Computed values

Task: estimate the MACE-MPA-0 (machine-learned potential) result for SnSi (Imm2).
Answer: volume of the unit cell 231.3 Å³ and number of formula units Z 4

Q: What does DFT-LDA give for Mg2BeTe3 (Cmc21)?
A: The volume of the unit cell (24 atoms) is 677.3 Å³.

Task: estimate the DFT (r2SCAN) result for CdSr2C3N6 (C2/m).
Answer: volume of the unit cell 378.3 Å³ and number of formula units Z 2

Task: estimate the DFT (r2SCAN) result for Ir2InSi (P2/m).
Answer: volume of the unit cell (Z = 1) 60.92 Å³

Task: estimate the DFT (r2SCAN) result for Mn6V3NbTa2 (Cmmm).
Answer: volume of the unit cell 310.4 Å³ and number of formula units Z 2

Task: estimate the DFT (PBE) result for CdPrCsTe3 (Cmcm).
Answer: volume of the unit cell 988.3 Å³ and number of formula units Z 4

Q: What does r²SCAN+rVV10 give for Fe2SrSe4 (Ama2)?
A: The volume of the unit cell is 723.8 Å³, the number of atoms in the cell is 28 and the volume per atom is 25.85 Å³.

Q: What does r²SCAN+U give for spinel sodium wolframate?
A: The volume of the unit cell (Z = 8) is 752.1 Å³.